CaY₂VO₆ (calcium yttrium vanadium oxide) (space group P1, no. 1) was studied in r2SCAN+U, where its mean spins with what they induce (V) equals 1 μB.
Within r2SCAN+U, FeCrV₄O₁₂ (iron chromium vanadium oxide) (space group C2, no. 5) is found to have a mean spins with what they induce (Fe) of 5 μB and a mean spins with what they induce (Cr) of 3 μB.
Within r2SCAN+U, Ag₆NiF₈ (silver nickel fluoride) (space group R-3, no. 148) is found to have a mean spins with what they induce (Ni) of 2 μB.
FeSrOSe (space group Pnma, no. 62) was studied in r2SCAN, where its mean spins with what they induce (Fe) equals 4 μB.
Bi₂ScIrO₈ (bismuth scandium iridium oxide) (space group Cmmm, no. 65) was studied in r2SCAN, where its mean spins with what they induce (Ir) equals 1.37 μB.
Within r2SCAN+rVV10, GeVTe₆ (space group C2/m, no. 12) is found to have a mean spins with what they induce (V) of 1 μB.
osmium(VII) oxide pentafluoride (OsOF₅) (space group Pna2₁, no. 33) was studied in r2SCAN+rVV10, where its mean spins with what they induce (Os) equals 1 μB.
Within r2SCAN, SrCoAgGe (space group P4/nmm) (remark: The state that began with all its spins parallel has lost its moments, and lies 11 meV per spin above this order in r2SCAN, which is far less than parallel spins do in the model. So its spins don't follow the model, and none of these values can be relied on) is found to have a mean spins with what they induce (Co) of 1.18 μB.
Within r2SCAN+U+rVV10, WRb₂Br₂F₄ (space group I4/mmm, no. 139) is found to have a mean spins with what they induce (W) of 2 μB.
Within r2SCAN, Ca₂AgF₆ (calcium silver fluoride) (space group P-1, no. 2) is found to have a mean spins with what they induce (Ag) of 1 μB.
Within r2SCAN+U, nickelous sulfate (NiSO₄) (space group Pnma, no. 62) is found to have a mean spins with what they induce (Ni) of 2 μB.
Rb2LiEuI6 (space group Fm-3m) was studied in r2SCAN+U, where its mean spins with what they induce (Eu) equals 6.08 μB.
Within r2SCAN+U+rVV10, CeCo2Br8 (space group C2/c) is found to have a mean spins with what they induce (Co) of 3 μB.
Tutton's salt Rb₂Fe(SO₄)₂·6H₂O was studied in r2SCAN+U, where its mean spins with what they induce (Fe) equals 4 μB.
Within r2SCAN, Ba₃Fe₂NbO₉ (barium iron niobium oxide) (space group P-3m1, no. 164) is found to have a mean spins with what they induce (Fe) of 4.48 μB.
Within r2SCAN, Co2MoGa (space group P4/mmm) (remark: The state that began with all its spins parallel has lost its moments, and lies 87 meV per spin above this order in r2SCAN, which is far less than parallel spins do in the model. So its spins don't follow the model, and none of these values can be relied on) is found to have a mean spins with what they induce (Co) of 1.13 μB.